Simulation summary

crystal; space group; system; theory; S at carrier concentration 1e+18 cm⁻³ and T = 600 K [μV/K]; S at carrier concentration 1e+19 cm⁻³ and T = 600 K [μV/K]; S at carrier concentration 1e+20 cm⁻³ and T = 600 K [μV/K]; S at carrier concentration 1e+21 cm⁻³ and T = 600 K [μV/K]
rhombohedral NH₄Be₂(BO₃)F₂; R3, No. 146; hole-type charge carriers; r²SCAN + SOC; 805; 607; 409; 215